DFT results

* CdGeN2 (Pna21): r2SCAN switching energy barrier ΔE (upper limit) 332 meV per atom, upper limit of the intrinsic coercive field 57.7 MV/cm, total-energy difference E(nonpolar reference) − E(polar) 332 meV per atom
* Ca4PrO10B3 (Cm): r2SCAN (remark: 4f levels left out) switching energy barrier ΔE (upper limit) 160 meV per atom, upper bound to the double-well depth of the polar distortion 141 meV per atom, upper limit of the intrinsic coercive field 170 MV/cm, total-energy difference E(nonpolar reference) − E(polar) 141 meV per atom